Task: estimate the isotropic Eliashberg theory in r2SCAN result for ZrTaC2 (R-3m).
Answer: superconducting transition temperature from isotropic Eliashberg theory 4.2 K

Q: What does isotropic Eliashberg theory in PBEsol give for Au2 Ba1 Sb2 Sr1 (P6̄m2, hexagonal)?
A: The superconducting transition temperature from isotropic Eliashberg theory is 0.0 K.